Calculated properties

compound	space group	theory	remark	result
RhNaF6	C2/m	r²SCAN	-	conduction-band effective mass 10.00 m_0
CuAgCa2F8	P-1	r2SCAN+U	-	formation energy per atom -2.91 eV atom⁻¹
Sc5ZrNi4	P4/mmm	r²SCAN	metallic, and in good metals electrons carry most of the heat	B/G 2.17; longitudinal sound velocity v_L 5.53 km s⁻¹; transverse acoustic velocity 2.95 km s⁻¹; average sound speed v_avg 3.30 km s⁻¹; T_Debye 380 K; minimum lattice thermal conductivity 0.95 W m-1 K-1
In2Mg5Sr	Immm	r²SCAN	-	In quadrupolar coupling constant C_Q (absolute value) 26.7 MHz; maximum indium nuclear quadrupole resonance (NQR) frequency 4.14 MHz
Co4Mn3Sb	I4/mmm	r²SCAN	-	volume 12.4 Å^3/atom
CdSnAsP	I212121	r2SCAN+rVV10	-	B/G 2.22; longitudinal sound velocity v_L 4.35 km s⁻¹; transverse acoustic velocity 2.31 km s⁻¹; average sound speed v_avg 2.58 km s⁻¹; T_Debye 257 K; minimum lattice thermal conductivity 0.56 W m-1 K-1
AlCa4N	Cmcm	r2SCAN+rVV10	-	average net Bader charge per Ca atom 1.25 e; average net Bader charge per Al atom -2.92 e; average net Bader charge per N atom -2.10 e
FeMn2Ge5	P-4n2	r²SCAN	-	net spin moment 0.00 Bohr magnetons per atom
Sn3Pt3Zr2Hf	Amm2	HSE	-	calculated bandgap energy 0.00 eV
NaICl2	R-3m	HSE03	-	lowest q = 0 optical phonon frequency ν_opt (minus sign if imaginary) -75.48 1/cm
MnBiRbCl6	P-31c	r2SCAN+U+rVV10 shifted to the HSE06 gap	-	long-wavelength limit of the optical refractive index n_∞ 1.80; electronic contribution to the dielectric constant 3.25; real refractive index (589 nm) 1.85; long-wavelength birefringence 0.043; double refraction for 589 nm light 0.050; Abbe's number 25
Rb2LiSbS4	Fddd	r2SCAN+rVV10	-	conduction-band effective mass 0.62 m_0